DFT results

Formula  Space group  Theory  Result
KAg2BN2  I4/mmm  PBEsol  cell volume V 175.4 Å³; number of formula units Z 2; volume per atom 14.61 Å³
BiCdO2Br  P4mm  r²SCAN+rVV10  cell volume V (5 atoms) 105.5 Å³
α-PbO2  -  r²SCAN+rVV10  cell volume V 162.2 Å³; number of atoms in the cell 12
NaIn3Sb2Te2  P-4m2  PBEsol  cell volume V 290.8 Å³; number of atoms in the cell 8
wurtzite CdS  P63mc  r2SCAN  cell volume V 101.6 Å³; number of atoms in the cell 4
Ta2Ga  P63/mmc  SCAN  cell volume V 98.48 Å³; number of formula units Z 2
Na2BaSiS4  I-42m  PBEsol  cell volume V (Z = 2) 383.8 Å³
KIn2Ga  F-43m  WC  cell volume V (16 atoms) 408.6 Å³